According to r²SCAN, hexagonal Mg14GaSi [P-6m2] has an E_hull of 84 meV atom⁻¹, an energy of cohesion of 1.95 eV/atom, a total DOS at the Fermi energy of 0.40 per eV per atom, a γ_band of 15.0 mJ/(mol K²) and a density of 2.15 g/cm^3.

At the r²SCAN level, rhombohedral Zr2Ni3Sn2 [R3m] shows an E_hull of 82 meV atom⁻¹, an energy of cohesion of 5.12 eV/atom, a total DOS at the Fermi energy of 0.42 per eV per atom, a γ_band of 6.93 mJ/(mol K²), a density of 8.31 g/cm^3 and a spin-orbit-corrected formation energy per atom of -0.566 eV/atom.

At the r²SCAN level, tetragonal Sc2FeAg [P4/mmm] shows an E_hull of 76 meV atom⁻¹, an energy of cohesion of 4.02 eV/atom, a total DOS at the Fermi energy of 0.84 per eV per atom, a γ_band of 7.96 mJ/(mol K²) and a density of 5.81 g/cm^3.

According to r²SCAN, orthorhombic V2MoCr [Imm2] has an E_hull of 62 meV atom⁻¹, an energy of cohesion of 4.63 eV/atom, a total DOS at the Fermi energy of 0.67 per eV per atom, a γ_band of 6.28 mJ/(mol K²) and a density of 7.70 g/cm^3.

According to r²SCAN, orthorhombic MgIn [Pmma] has an E_hull of 21 meV atom⁻¹, an energy of cohesion of 2.17 eV/atom, a total DOS at the Fermi energy of 0.32 per eV per atom, a γ_band of 1.52 mJ/(mol K²) and a density of 5.06 g/cm^3.

At the r²SCAN level, TaMo2B2 [P4/mbm] shows an E_hull of 97 meV atom⁻¹, an energy of cohesion of 6.82 eV/atom, a total DOS at the Fermi energy of 0.48 per eV per atom, a γ_band of 5.65 mJ/(mol K²), a density of 11.13 g/cm^3 and a spin-orbit-corrected formation energy per atom of -0.501 eV/atom.

At the r²SCAN level, tetragonal Hf4Fe4Si7 [I4/mmm] shows an E_hull of 0.0 meV atom⁻¹, an energy of cohesion of 5.76 eV/atom, a total DOS at the Fermi energy of 0.35 per eV per atom, a γ_band of 12.3 mJ/(mol K²), a density of 8.98 g/cm^3 and a spin-orbit-corrected formation energy per atom of -0.637 eV/atom.

At the r²SCAN level, hexagonal Y3HgCd3Ga2 [P-62m] shows an E_hull of 0.0 meV atom⁻¹, an energy of cohesion of 3.01 eV/atom, a total DOS at the Fermi energy of 0.32 per eV per atom, a γ_band of 6.75 mJ/(mol K²), a density of 7.67 g/cm^3 and a spin-orbit-corrected formation energy per atom of -0.611 eV/atom.

At the r²SCAN level, tetragonal DyCr4Al8 [I4/mmm] shows an E_hull of 0.0 meV atom⁻¹, a total DOS at the Fermi energy of 0.28 per eV per atom, a γ_band of 8.6 mJ/(mol K²), a density of 4.63 g/cm^3 and a net magnetic moment excluding 4f moments of 0.00 μB per formula unit.

According to r²SCAN, tetragonal Ca2CuN2 [I4/mmm] has an E_hull of 31 meV atom⁻¹, an energy of cohesion of 4.23 eV/atom, a total DOS at the Fermi energy of 0.52 per eV per atom, a γ_band of 6.20 mJ/(mol K²) and a density of 3.70 g/cm^3.

At the r²SCAN level, CoPdAs6 [C2/m] shows an E_hull of 49 meV atom⁻¹, an energy of cohesion of 3.48 eV/atom, a total DOS at the Fermi energy of 0.39 per eV per atom, a γ_band of 7.28 mJ/(mol K²) and a density of 6.79 g/cm^3.

According to r²SCAN, Sr3Zn2In4 [C2/m] has an E_hull of 27 meV atom⁻¹, an energy of cohesion of 2.47 eV/atom, a total DOS at the Fermi energy of 0.40 per eV per atom, a γ_band of 8.55 mJ/(mol K²) and a density of 5.50 g/cm^3.

At the r2SCAN+rVV10 level, monoclinic RbMnP2S7 [C2] shows an E_hull of 0.0 meV atom⁻¹, an energy of cohesion of 3.67 eV/atom, a total DOS at the Fermi energy of 0.10 per eV per atom, a γ_band of 2.5 mJ/(mol K²) and a density of 2.70 g/cm^3.

At the r²SCAN level, HfCuAuAl [F-43m] shows an E_hull of 76 meV atom⁻¹, an energy of cohesion of 4.73 eV/atom, a total DOS at the Fermi energy of 0.28 per eV per atom, a γ_band of 2.68 mJ/(mol K²), a density of 11.85 g/cm^3 and a spin-orbit-corrected formation energy per atom of -0.439 eV/atom.

According to r2SCAN+U, Cr3Ta8O24 [Imm2] has an E_hull of 85 meV atom⁻¹, a total DOS at the Fermi energy of 0.07 per eV per atom, a γ_band of 5.6 mJ/(mol K²), a density of 8.08 g/cm^3 and a spin-orbit-corrected formation energy per atom of -2.930 eV/atom.

According to r2SCAN+U, trigonal Ba3Mn2PuO9 [P-3m1] has an E_hull of 72 meV atom⁻¹, a total DOS at the Fermi energy of 0.03 per eV per atom, a γ_band of 0.9 mJ/(mol K²), a density of 7.42 g/cm^3 and a N(E_F) with SOC of 0.03 per eV per atom.